| Formula | Space group | Method | Remark | Highest-frequency Γ mode without LO–TO splitting [1/cm] |
|---|---|---|---|---|
| tetragonal Al2GaSb2As | I-4m2 | BLYP+D3 | without LO-TO splitting | 341 |